Crystal & Space group & Case & Method & Remark & Result & measured \\
\hline
CaRuF6 & R-3 & - & r²SCAN & - & shear modulus 13.6 GPa; Young's modulus 30.3 GPa; Poisson ratio 0.11; density 3.54 g/cm³; hydrostatic bulk modulus 9.8 GPa; universal anisotropy index 6.7 & - \\
Ir$_{2}$WTa & P4/mmm & - & r²SCAN & - & field gradient's asymmetry (Ta) 0.00; field gradient's asymmetry (W) 0.00 & - \\
P2/c GdTaO4(001) on Amm2 BaTiO3(010) & - & - & r²SCAN+rVV10 with HSE06 band edges & 4f levels left out & valence offset (film less substrate) -0.72 eV; conduction offset (film less substrate) 1.37 eV & - \\
ordered WS$_{0.25}$Te$_{1.75}$ & P3m1 & Sb at the Te position (site 1 of 7), 1-in-28 replacement & r²SCAN & doubtful: it includes the strain energy of another functional's geometry & substitution energy 1.3 eV & - \\
In4GaN5 & I-4 & - & HISS & - & volume 14 Å³/atom & - \\
Na$_{4}$SO$_{5}$ & I4 & - & GGA-PBEsol & without LO-TO splitting & top optical phonon 894 cm-1 & - \\
BaSr3H4As4 & Imm2 & - & PET-MAD-S 1.6 (machine-learned potential) & without LO-TO splitting & top optical phonon 2371 cm-1 & - \\
rhombohedral elemental antimony & - & - & SevenNet-0+D3(BJ) (machine-learned potential) & - & highest zone-centre vibration of the computed cell 135.5 cm⁻¹ & - \\
InGa$_{3}$N$_{4}$(010) [wurtzite (11-20)] grown on ZnO(11$\bar{2}$0) & - & - & r²SCAN+rVV10 & - & work of separation 3.34 J/m²; shortest distance across 1.93 Å; interface dipole -0.0412 eV & - \\
AuCu$_{4}$La$_{2}$Ge$_{3}$ & P$\bar{4}$m2 & - & r²SCAN & - & elastic constant (C11) 165 GPa; elastic constant (C12) 51.4 GPa; elastic constant (C13) 87.9 GPa; elastic constant (C33) 147 GPa; elastic constant (C44) 42.1 GPa; elastic constant (C66) 33.0 GPa & - \\
TiBa$_{3}$Se$_{5}$ & I4/mcm & - & r²SCAN & - & lowest optical phonon at the zone centre (negative if imaginary) 37.92 cm⁻¹ & - \\
AlIn$_{2}$YSb$_{4}$ & I4/mmm & - & LAK & - & density of states within about 0.2 eV of the Fermi level 0.484 states/eV per atom & - \\
Ga$_{4}$Zn$_{2}$Sr$_{3}$ & P$\bar{6}$m2 & - & r²SCAN & - & states at the Fermi level 0.54 per eV per atom & - \\
AuNiLa$_{3}$ & C2/m & - & r²SCAN & - & volume 28 Å³/atom & - \\
Os$_{2}$Mg$_{4}$LiH$_{13}$ & P6$_{3}$/mmc & - & r²SCAN & - & nearest neighbours (Os–H) 1.68 Å; nearest neighbours (Mg–H) 1.85 Å; nearest neighbours (Li–H) 2.13 Å & - \\
Hg$_{2}$V & I4/mmm & - & r²SCAN & doubtful: it relaxed to a cell whose proportions differ from the given one's by over 8% & net moment 0.0 μB/atom & - \\
Ag$_{2}$LaGeSi & I4mm & - & HISS & - & lowest optical phonon at the zone centre (negative if imaginary) 91.23 cm⁻¹ & - \\
Ti5Al2 & C2/m & at 6 GPa & EAM (force field) & doubtful: it relaxed to a cell whose proportions differ from the given one's by over 8%; without LO-TO splitting & top optical phonon 404 cm-1 & - \\
Hf$_{5}$Ba$_{6}$S$_{16}$ & I4/mmm & conduction-band electrons & HSE06 + spin-orbit coupling & - & Seebeck coefficient at 900 K (doping 1e+18 per cm³) -522 μV/K; Seebeck coefficient at 900 K (doping 1e+19 per cm³) -326 μV/K; Seebeck coefficient at 900 K (doping 1e+20 per cm³) -150 μV/K & - \\
Ga3AlNSb3 & Pmm2 & - & HSE & - & lowest optical phonon at the zone centre (negative if imaginary) -84.30 cm⁻¹ & - \\
Cu$_{4}$LaGe$_{2}$ & Cmmm & - & r²SCAN & - & reflectance (450 nm) 47 %; reflectance (550 nm) 53 %; reflectance (633 nm) 54 %; reflectance (650 nm) 55 % & - \\
Bi(0001)–Ti-terminated Ti$_{2}$AlN(0001) interface & - & - & r²SCAN+rVV10 & - & work of separation 1.71 J/m²; work of adhesion (at most twice the metal's surface energy) 0.62 J/m²; contact angle 0 degrees; spacing 2.42 Å & - \\
L12 Fe$_{3}$Ge & - & (111)-oriented surface & the study of adsorption in BEEF-vdW (on RPBE's structures) & - & spread of the adsorption energy of O over BEEF-vdW's ensemble 0.20 eV & - \\
TaTi$_{2}$B & Cmcm & - & r²SCAN & - & colour CIELAB (L*) 80; colour CIELAB (a*) 0.00; colour CIELAB (b*) 6; colour CIELAB (C*) 6 & - \\
TiZrLa & P4/nmm & - & r²SCAN & - & colour CIELAB (L*) 84; colour CIELAB (a*) 2; colour CIELAB (b*) -1; colour CIELAB (C*) 2 & - \\
YLiRbI$_{5}$ & C2/c & - & r²SCAN+rVV10 & - & mean Bader basin volume (Rb) 31.4 Å³; mean Bader basin volume (Li) 4.2 Å³; mean Bader basin volume (Y) 15.9 Å³; mean Bader basin volume (I) 55.9 Å³ & - \\
CaZrSi2O7 & C2 & - & N12 & - & mean electronic relative permittivity 3.252; long-wavelength refractive index (mean over directions) 1.803 & refractive index = 1.736 (gittinsite, at 589 nm) \\
D019 Fe3Sn & P63/mmc & - & r²SCAN & - & theoretical band gap with spin-orbit coupling 0.00 eV & - \\
Zr$_{2}$HfN$_{4}$ & Pnma & - & HSE & - & theoretical band gap 2.0 eV & - \\
half-Heusler RhHfSb & - & - & LDA & - & lowest optical phonon at the zone centre (negative if imaginary) 165.6 cm⁻¹; mean electronic relative permittivity 15.56; long-wavelength refractive index (mean over directions) 3.945; birefringence (extraordinary less ordinary index) 0.000 & - \\
In$_{2}$Ni$_{9}$Cr & P4/mmm & - & r²SCAN & - & shear modulus 81.2 GPa; Young's modulus 212 GPa; Poisson ratio 0.30; density 9.31 g/cm³; hydrostatic bulk modulus 180 GPa; universal anisotropy index 0.83 & - \\
HfTe$_{2}$ contact to WS$_{2}$ monolayer & - & - & r²SCAN+rVV10 & - & unrelaxed work of separation 0.261 J/m²; spacing 3.534 Å; work function of the contact 4.886 eV; change of vacuum level on adding the sheet -0.006 eV & - \\